compound  symmetry  system  method  result
YIn3S6  No. 11  magnesium on the yttrium site (MgY)  DD-RSH-CAM  transition level above valence band (+1/-1) 1.10 eV; transition level below conduction band (+1/-1) 1.06 eV
Co3Ni2  No. 166  -  r²SCAN  field gradient Vzz (Ni) 0.45 ×10²¹ V/m²; field gradient's asymmetry (Ni) 0.00; quadrupole coupling size (Ni) 1.76 MHz; highest NQR line (Ni) 0.882 MHz